First-principles data

Formula & Space group & Method & Magnetization [T] & Fermi-level spin polarization [%] \\
\hline
Sr6Ga2N & Fm-3m & DFT (r2SCAN) & 0.10 & -44 \\